Computed values

With DFT-r2SCAN, we obtain for Ba2GaF8 [P-1] an elastic constant (C11) of 75.7 GPa, an elastic constant (C12) of 41.8 GPa, an elastic constant (C13) of 43.5 GPa, an elastic constant (C22) of 83.9 GPa, an elastic constant (C23) of 42.8 GPa and an elastic constant (C33) of 67.4 GPa. Calculations on BaPd3Sn2 [P6mm] with DFT-r2SCAN yield an elastic constant (C11) of 105 GPa, an elastic constant (C12) of 59.8 GPa, an elastic constant (C13) of 78.9 GPa, an elastic constant (C33) of 149 GPa and an elastic constant (C44) of 34.0 GPa. With DFT-r2SCAN, we obtain for Sr₅Ga₆ [Cmmm, orthorhombic] an elastic constant (C11) of 82.9 GPa, an elastic constant (C12) of 20.9 GPa, an elastic constant (C13) of 20.2 GPa, an elastic constant (C22) of 48.5 GPa, an elastic constant (C23) of 24.6 GPa and an elastic constant (C33) of 54.6 GPa. Calculations on GdFe₃(BO₃)₄ [R32, rhombohedral] with r2SCAN+U yield an elastic constant (C11) of 337 GPa, an elastic constant (C12) of 188 GPa, an elastic constant (C13) of 111 GPa, an elastic constant (C33) of 214 GPa, an elastic constant (C44) of 50.3 GPa and an elastic constant (C14) of 28.6 GPa. Calculations on BaSb2Te4 [Cmcm] with r2SCAN+rVV10 yield an elastic constant (C44) of 10.3 GPa, an elastic constant (C55) of 20.1 GPa and an elastic constant (C66) of 34.7 GPa. With r2SCAN+rVV10, we obtain for CrTiV₂O₁₀ [P-4m2, tetragonal] an elastic constant (C11) of 208 GPa, an elastic constant (C12) of 70.4 GPa, an elastic constant (C13) of 32.4 GPa, an elastic constant (C33) of 47.0 GPa, an elastic constant (C44) of 23.0 GPa and an elastic constant (C66) of 49.0 GPa. With r2SCAN+rVV10, we obtain for C₂H₆ClCuN₇ [P2₁/c, monoclinic] an elastic constant (C46) of -0.9 GPa. With DFT-r2SCAN, we obtain for Cu2MgSiSeS3 [Cm] an elastic constant (C44) of 42.7 GPa, an elastic constant (C55) of 41.2 GPa, an elastic constant (C66) of 19.6 GPa, an elastic constant (C15) of -0.4 GPa, an elastic constant (C25) of -0.5 GPa and an elastic constant (C35) of 0.0 GPa. With r2SCAN+U, we obtain for CoMn₂V₃(PO₄)₆ [P1, triclinic] an elastic constant (C24) of -4.1 GPa, an elastic constant (C25) of 4.2 GPa, an elastic constant (C26) of -12.7 GPa, an elastic constant (C34) of -6.3 GPa, an elastic constant (C35) of -11.2 GPa and an elastic constant (C36) of 2.0 GPa. With DFT-r2SCAN, we obtain for Zr2PdPtCu2Al2 [P-4m2] an elastic constant (C11) of 208 GPa, an elastic constant (C12) of 124 GPa, an elastic constant (C13) of 144 GPa, an elastic constant (C33) of 186 GPa, an elastic constant (C44) of 44.2 GPa and an elastic constant (C66) of 21.6 GPa. With r2SCAN+rVV10, we obtain for C₄H₄CuIN₂S [P-1, triclinic] an elastic constant (C44) of 14.6 GPa, an elastic constant (C55) of 7.5 GPa, an elastic constant (C66) of 11.7 GPa, an elastic constant (C14) of -1.4 GPa, an elastic constant (C15) of -0.6 GPa and an elastic constant (C16) of -2.7 GPa. With DFT-r2SCAN, we obtain for Ca₂MgPt₃Ge₄ [P-4m2, tetragonal] an elastic constant (C11) of 132 GPa, an elastic constant (C12) of 68.5 GPa, an elastic constant (C13) of 94.0 GPa, an elastic constant (C33) of 146 GPa, an elastic constant (C44) of 37.7 GPa and an elastic constant (C66) of 24.9 GPa. With DFT-r2SCAN, we obtain for Sc₄IrZn₃ [P4/mmm, tetragonal] an elastic constant (C11) of 184 GPa, an elastic constant (C12) of 40.1 GPa, an elastic constant (C13) of 80.1 GPa, an elastic constant (C33) of 135 GPa, an elastic constant (C44) of 73.4 GPa and an elastic constant (C66) of 30.2 GPa. With DFT-r2SCAN, we obtain for ZrTiCS [P-6m2, hexagonal] an elastic constant (C11) of 320 GPa, an elastic constant (C12) of 96.0 GPa, an elastic constant (C13) of 105 GPa, an elastic constant (C33) of 349 GPa and an elastic constant (C44) of 148 GPa. With r2SCAN+rVV10, we obtain for wurtzite CuI [P6₃mc, hexagonal] an elastic constant (C11) of 68.3 GPa, an elastic constant (C12) of 38.9 GPa, an elastic constant (C13) of 31.4 GPa, an elastic constant (C33) of 85.4 GPa and an elastic constant (C44) of 12.7 GPa. With DFT-r2SCAN, we obtain for BaMnS₃ [Pnma, orthorhombic] an elastic constant (C11) of 82.0 GPa, an elastic constant (C12) of 19.3 GPa, an elastic constant (C13) of 30.7 GPa, an elastic constant (C22) of 83.6 GPa, an elastic constant (C23) of 29.7 GPa and an elastic constant (C33) of 80.4 GPa. With r2SCAN+rVV10, we obtain for 1T-TiS2 [P-3m1] an elastic constant (C11) of 157 GPa, an elastic constant (C12) of 32.4 GPa, an elastic constant (C13) of 10.0 GPa, an elastic constant (C33) of 42.4 GPa, an elastic constant (C44) of 14.2 GPa and an elastic constant (C14) of -3.4 GPa. With DFT-r2SCAN, we obtain for V₂NiGa [Immm, orthorhombic] an elastic constant (C44) of 101 GPa, an elastic constant (C55) of 129 GPa and an elastic constant (C66) of 89.7 GPa. With r2SCAN+rVV10, we obtain for K₂PtTe₂ [Immm, orthorhombic] an elastic constant (C44) of 13.9 GPa, an elastic constant (C55) of 3.5 GPa and an elastic constant (C66) of 16.9 GPa. Calculations on YMg₁₁Pt [C2/m, monoclinic] with DFT-r2SCAN yield an elastic constant (C44) of 44.3 GPa, an elastic constant (C55) of 32.9 GPa, an elastic constant (C66) of 23.9 GPa, an elastic constant (C15) of 1.7 GPa, an elastic constant (C25) of -4.5 GPa and an elastic constant (C35) of -2.5 GPa. Calculations on Y4GaSnN [Cmcm] with DFT-r2SCAN yield an elastic constant (C44) of 36.1 GPa, an elastic constant (C55) of 69.0 GPa and an elastic constant (C66) of 38.7 GPa. Calculations on Nb₄Zn₅ [I4/mmm, tetragonal] with DFT-r2SCAN yield an elastic constant (C11) of 155 GPa, an elastic constant (C12) of 111 GPa, an elastic constant (C13) of 123 GPa, an elastic constant (C33) of 208 GPa, an elastic constant (C44) of 66.8 GPa and an elastic constant (C66) of 5.0 GPa. Calculations on Rb₂NaMoF₆ [Fm-3m, cubic] with r2SCAN+U yield an elastic constant (C11) of 91.9 GPa, an elastic constant (C12) of 23.1 GPa and an elastic constant (C44) of 20.9 GPa. With DFT-r2SCAN, we obtain for Fe₃Ga₄ [C2/m, monoclinic] an elastic constant (C46) of -1.8 GPa. With DFT-r2SCAN, we obtain for Li₃CuB₃O₇ [P-1, triclinic] an elastic constant (C11) of 66.3 GPa, an elastic constant (C12) of 42.3 GPa, an elastic constant (C13) of 41.8 GPa, an elastic constant (C22) of 191 GPa, an elastic constant (C23) of 39.5 GPa and an elastic constant (C33) of 203 GPa. Calculations on Zr₂Ru₅ZnSi₂ [P4/mbm, tetragonal] with DFT-r2SCAN (remark: elastically unstable) yield an elastic constant (C11) of 237 GPa, an elastic constant (C12) of 249 GPa, an elastic constant (C13) of 150 GPa, an elastic constant (C33) of 323 GPa, an elastic constant (C44) of 98.6 GPa and an elastic constant (C66) of 121 GPa. With DFT-r2SCAN, we obtain for IrCuZn6 [Pmm2] an elastic constant (C11) of 243 GPa, an elastic constant (C12) of 91.9 GPa, an elastic constant (C13) of 89.4 GPa, an elastic constant (C22) of 229 GPa, an elastic constant (C23) of 91.1 GPa and an elastic constant (C33) of 198 GPa. Calculations on MoBe₂₂ [Fd-3m, cubic] with DFT-r2SCAN yield an elastic constant (C11) of 335 GPa, an elastic constant (C12) of 34.0 GPa and an elastic constant (C44) of 167 GPa. With DFT-r2SCAN, we obtain for brannerite-type ZnV₂O₆ an elastic constant (C11) of 138 GPa, an elastic constant (C12) of 83.3 GPa, an elastic constant (C13) of 30.0 GPa, an elastic constant (C22) of 231 GPa, an elastic constant (C23) of 79.4 GPa and an elastic constant (C33) of 86.8 GPa. With r2SCAN+rVV10, we obtain for Y₈Sn₃Te₄Se [R-3m, rhombohedral] an elastic constant (C11) of 112 GPa, an elastic constant (C12) of 32.1 GPa, an elastic constant (C13) of 44.6 GPa, an elastic constant (C33) of 97.4 GPa, an elastic constant (C44) of 53.5 GPa and an elastic constant (C14) of -19.3 GPa. With DFT-r2SCAN, we obtain for RbMgRhF6 [Imma] an elastic constant (C11) of 90.7 GPa, an elastic constant (C12) of 27.6 GPa, an elastic constant (C13) of 20.2 GPa, an elastic constant (C22) of 114 GPa, an elastic constant (C23) of 39.6 GPa and an elastic constant (C33) of 79.6 GPa. Calculations on Al₃CrO₆ [Pc, monoclinic] with r2SCAN+U and HSE06 yield an elastic constant (C11) of 453 GPa, an elastic constant (C12) of 132 GPa, an elastic constant (C13) of 154 GPa, an elastic constant (C22) of 469 GPa, an elastic constant (C23) of 170 GPa and an elastic constant (C33) of 422 GPa.